Calculated properties

Within r²SCAN, Ni2Se3 (P-31c) is found to have a unit cell volume (Z = 4) of 352.0 Å³ and a volume per atom of 17.60 Å³.
cesium sodium lithium sulfide (Cs₂NaLi₅S₄) (Cm, monoclinic) was studied in r²SCAN, where its unit-cell volume equals 560.6 Å³ and its number of formula units Z equals 2.
CaZnSn (Cmcm) was studied in PET-OMat-S (machine-learned potential), where its volume of the conventional unit cell (Z = 4) equals 298.9 Å³.
Within GAM, D019 SnTi₃ (P6₃/mmc, hexagonal) is found to have a cell volume V of 143.2 Å³ and a number of atoms in the cell of 8.
Within DFT-LDA, the Ru-Cu-Al compound RuCuAl (Cmcm, orthorhombic) is found to have a volume of the conventional unit cell (12 atoms) of 151.9 Å³.
strontium magnesium tin germanide (SrMg₂SnGe) (I4mm, tetragonal) was studied in GGA-PBEsol, where its unit cell volume equals 756.4 Å³ and its number of formula units Z equals 6.
alpha-Ca₂SiO₄ (P3̄m1, trigonal) was studied in r²SCAN, where its conventional cell volume equals 194.9 Å³, its number of atoms in the cell equals 14 and its volume per atom equals 13.92 Å³.
Within HSE, La5ScIn2N2 (I4/mmm) is found to have a unit cell volume of 509.0 Å³ and a number of formula units Z of 2.
Pb₃Cd₄S₆Se (R3m, rhombohedral) was studied in PET-MAD-S 1.6 (machine-learned potential), where its unit-cell volume (hexagonal axes, Z = 3) equals 1238 Å³.
Ca₃Si₂O₆(OH)₂·2H₂O (Cc, monoclinic) was studied in r²SCAN, where its unit-cell volume (Z = 4) equals 852.6 Å³.
Ta(SeO3)F3 (R-3) was studied in r2SCAN+rVV10, where its unit cell volume (hexagonal axes) equals 677.8 Å³, its number of atoms in the cell equals 48 and its volume per atom equals 14.12 Å³.
Within HSE06+D3, Sb₂SiSe₅ (P1̄, triclinic) is found to have a unit cell volume (16 atoms) of 406.4 Å³.
AlSrBO₄ (I4̄, tetragonal) was studied in r²SCAN, where its conventional cell volume equals 176.5 Å³ and its number of formula units Z equals 2.
Within GGA-PBEsol, strontium zirconium tin oxide (Sr₂ZrSnO₆) (C2/m, monoclinic) is found to have a volume of the conventional unit cell of 269.5 Å³, a number of atoms in the cell of 20 and a volume per atom of 13.47 Å³.
Within r2SCAN+rVV10, yttrium indium telluride (Y₂InTe₄) (Fd3̄m, cubic) is found to have a unit cell volume (56 atoms) of 2020 Å³ and a volume per atom of 36.07 Å³.
Within MACE-MPA-0 (machine-learned potential), ScAlN2 (P4/mmm) is found to have a unit cell volume of 40.95 Å³ and a number of formula units Z of 1.
Within GGA-PBEsol, layered hexagonal ScN is found to have a cell volume V (Z = 2) of 52.54 Å³.
Within r2SCAN+U, barium thorium titanium oxide (BaThTi₂O₆) (P1̄, triclinic) is found to have a unit cell volume of 260.8 Å³ and a number of atoms in the cell of 20.
Within PET-OMat-S (machine-learned potential), Hg₆S₄SeTe (P3m1, trigonal) is found to have a cell volume V of 350.2 Å³ and a number of formula units Z of 1.
AlB₂N₂P (P3m1, trigonal) was studied in r2SCAN+D3(BJ), where its cell volume V equals 54.42 Å³ and its number of formula units Z equals 1.
Within r2SCAN+rVV10, titanium germanide (Ti₂Ge) (P6̄2m, hexagonal) is found to have a cell volume V (9 atoms) of 145.1 Å³.
Within GGA-PBEsol, β-CuRbC₂ is found to have a unit cell volume (Z = 1) of 97.76 Å³ and a volume per atom of 24.44 Å³.
TaNb2N3 (P-6m2) was studied in rev-vdW-DF2, where its cell volume equals 64.96 Å³ and its number of formula units Z equals 1.
Within PET-OMat-S (machine-learned potential), SrCaPb2TeSe2S (Pm) is found to have a volume of the conventional unit cell of 243.0 Å³ and a number of atoms in the cell of 8.
Within GGA-PBEsol, hexagonal Laves phase Cr₂Hf is found to have a volume of the conventional unit cell (12 atoms) of 172.1 Å³.
Sc₆SiS₅ (C2/m, monoclinic) was studied in r²SCAN, where its unit cell volume equals 437.0 Å³ and its number of formula units Z equals 2.
In5GaP6 (P-4m2) was studied in PET-OMat-S+D3(BJ) (machine-learned potential), where its volume of the unit cell (12 atoms) equals 295.4 Å³.
Ge₃SiO₈ (P2/m, monoclinic) was studied in GGA-PBEsol, where its unit cell volume equals 108.3 Å³, its number of formula units Z equals 1 and its volume per atom equals 9.024 Å³.
Within HSE, MoPt3 (Pmmm) is found to have a volume of the conventional unit cell of 59.95 Å³, a number of atoms in the cell of 4 and a volume per atom of 14.99 Å³.
MgF2 (Pbcn) was studied in revPBE+D3, where its conventional cell volume equals 136.3 Å³ and its number of formula units Z equals 4.
HgCd₄SSe₄ (R3m, rhombohedral) was studied in Stillinger-Weber (force field), where its cell volume V (hexagonal axes) equals 815.4 Å³ and its number of formula units Z equals 3.
L12 Fe3Pt (Pm-3m) was studied in r²SCAN, where its cell volume equals 52.56 Å³ and its number of atoms in the cell equals 4.